First-principles data

crystal & symmetry & case & method & result \\
\hline
PuP2ClO8 & C2/m & - & HSE06 & calculated Eg 0.78 eV \\
KAgCu₂Te₂ & #12 & - & r²SCAN+rVV10 & Vzz at the K nucleus -0.61 ×10²¹ V/m²; ηQ(K) 0.24; magnitude of CQ(K) 0.887 MHz; highest pure quadrupole resonance frequency of potassium 0.447 MHz; Vzz at the Ag nucleus -6.45 ×10²¹ V/m²; ηQ(Ag) 0.50 \\
GaAl2As3 & Cc & interstitial H, in the growth that favours it most & r²SCAN with HSE06 band edges & formation energy at the VBM for charge state +1 1.25 eV; formation energy at the VBM for charge state 0 2.84 eV; formation energy at the VBM for charge state -1 3.08 eV \\
RbThSe₂F & #11 & interstitial F (Fᵢ) diffusion, ion charge: -1, path: the easiest & r²SCAN+rVV10 on a learned potential's paths & migration energy 0.53 eV \\
BeZn₃S₃Se & #156 & - & PET-OMAD-S (machine-learned potential) & volume 18.7 Å^3/atom \\
C18H14N8 & P-1 & - & r²SCAN+rVV10 & average net Bader charge per C atom 0.28 e; average net Bader charge per H atom 0.11 e; average net Bader charge per N atom -0.84 e \\
Ti₁₁Co₄Pt₉ & #10 & - & r2SCAN & formation energy from the elements -0.80 eV/atom \\
CuNiHfO₄ & #1 & - & r²SCAN+U & D_calc 7.86 g/cm³; E_hull (compound itself excluded from the hull) 129 meV per atom \\
P4ON6 & Pnnm & interstitial N & r²SCAN with HSE06 band edges & zero-phonon energy for hole capture at a centre of charge -1 3.15 eV; reorganization energy for hole capture by the q = -1 defect 1.46 eV; mean energy of the phonons coupled to hole capture by a centre of charge -1 84 meV; classical NMP hole-capture barrier (initial charge state -1) 0.49 eV; luminescence band maximum for radiative capture of a hole by the defect with charge -1 1.69 eV; full width at half maximum of the emission band at 300 K for hole capture at charge -1 0.86 eV \\
film of CdGeAs₂(100) (I4̄2d) on SrTa₄O₁₁(112̄0) (P6₃22) & - & - & r²SCAN+rVV10 & minimum atom–atom distance between film and substrate 1.79 Å \\
Zr₂CoNi & #2 & - & r2SCAN & ε1 at 633 nm -1.8; imaginary dielectric function ε2(633 nm) 24 \\
K₂SnGeCl₆ & #146 & - & r²SCAN+SOC & energy separation of the spin-split valence bands 0.00 meV; spin-splitting parameter α of the valence band 0.15 eV Å; conduction-band split-off energy 0.29 eV; energy separation of the spin-split conduction bands 8 meV; spin-splitting coefficient α for conduction electrons 0.19 eV Å \\